Computed values

Task: estimate the GGA-PBEsol result for potassium aluminate (P6₃/mmc, No. 194).
Answer: volume of the unit cell 89.17 Å³ and number of atoms in the cell 8

Q: What does r²SCAN give for BaSb2O6 (P-31m)?
A: The volume of the unit cell is 142.5 Å³, the number of formula units Z is 1 and the volume per atom is 15.83 Å³.

Task: estimate the MACE-MPA-0 (machine-learned potential) result for BaSrSn4O6 (Amm2).
Answer: volume of the unit cell 493.9 Å³ and number of formula units Z 2

Task: estimate the r²SCAN result for CuGe₂O₅ (Pmma, No. 51).
Answer: volume of the unit cell (Z = 2) 209.1 Å³

Q: What does GGA-PBE give for Li₄AgF₅ (R3̄m, No. 166)?
A: The volume of the unit cell (hexagonal axes) is 287.9 Å³, the number of formula units Z is 3 and the volume per atom is 9.595 Å³.

Q: What does GGA-PBEsol give for Nb₂W₃ (Fmmm, No. 69)?
A: The volume of the unit cell is 326.0 Å³, the number of atoms in the cell is 20 and the volume per atom is 16.30 Å³.

Q: What does PET-MAD-S 1.6 (machine-learned potential) give for ZrTi2MoN4 (R3m)?
A: The volume of the unit cell (hexagonal axes, 24 atoms) is 246.6 Å³.

Task: estimate the r²SCAN result for Mg₂Cd₂ZnS₅ (Imm2, No. 44).
Answer: volume of the unit cell 460.5 Å³, number of formula units Z 2 and volume per atom 23.03 Å³

Task: estimate the r²SCAN result for GaCoF6 (R-3).
Answer: volume of the unit cell (hexagonal axes) 279.5 Å³, number of formula units Z 3 and volume per atom 11.65 Å³

Task: estimate the r²SCAN result for ZrIn2 (I41/amd).
Answer: volume of the unit cell 531.4 Å³, number of formula units Z 8 and volume per atom 22.14 Å³

Q: What does r2SCAN+D3(BJ)-ATM give for C₁₀H₈Cl₂AuI₂N₂ (P1̄, No. 2)?
A: The volume of the unit cell is 348.1 Å³, the number of atoms in the cell is 25 and the volume per atom is 13.92 Å³.

Task: estimate the r²SCAN result for Zr₂PdN (P6₃/mmc, No. 194).
Answer: volume of the unit cell (Z = 2) 125.9 Å³

Q: What does r²SCAN give for LiSc₂Re (Fm3̄m, No. 225)?
A: The volume of the unit cell (16 atoms) is 283.5 Å³.

Task: estimate the GGA-PBEsol result for Ge3Si4C3 (R3m).
Answer: volume of the unit cell (hexagonal axes, 30 atoms) 441.5 Å³

Q: What does r2SCAN+rVV10 give for Sn₄TeSe₃ (Pm, No. 6)?
A: The volume of the unit cell is 226.8 Å³ and the number of formula units Z is 1.

Q: What does r²SCAN give for HoFe₂Ge₂ (I4/mmm, No. 139)?
A: The volume of the unit cell (Z = 2) is 165.0 Å³.